[HSE06 + spin-orbit coupling] I7 Nb3 Te1 (P3m1), electron carriers: thermopower S with 1e+18 carriers/cm³ at 300 K = -534 uV/K, thermopower S with 1e+19 carriers/cm³ at 300 K = -339 uV/K, thermopower S with 1e+20 carriers/cm³ at 300 K = -171 uV/K, thermopower S with 1e+21 carriers/cm³ at 300 K = -58 uV/K
[r²SCAN + spin-orbit coupling] La1 N2 O1 Ta1 (Fmmm), holes (remark: The undoped crystal's own electrons and holes change the coefficient by 10 μV/K or more up to 10¹⁹ per cm³ at 900 K, and the second set's often at heavier doping and lower temperature too. Those values hang on the gap, and on giving electrons and holes the same relaxation time. r2SCAN usually makes a gap too narrow. HSE06 gives these bands a gap of 1.60 eV): thermopower S with 1e+18 carriers/cm³ at 300 K = 592 uV/K, thermopower S with 1e+19 carriers/cm³ at 300 K = 396 uV/K, thermopower S with 1e+20 carriers/cm³ at 300 K = 215 uV/K, thermopower S with 1e+21 carriers/cm³ at 300 K = 70 uV/K
[HSE06 + spin-orbit coupling] As1 La1 S1 (Pnma), electron carriers: thermopower S with 1e+18 carriers/cm³ at 300 K = -151 uV/K, thermopower S with 1e+19 carriers/cm³ at 300 K = -137 uV/K, thermopower S with 1e+20 carriers/cm³ at 300 K = -31 uV/K
[r²SCAN + spin-orbit coupling] CsBa2Nb3O10 (P4/mmm), electrons: thermopower S with 1e+18 carriers/cm³ at 300 K = -432 uV/K, thermopower S with 1e+19 carriers/cm³ at 300 K = -234 uV/K, thermopower S with 1e+20 carriers/cm³ at 300 K = -57 uV/K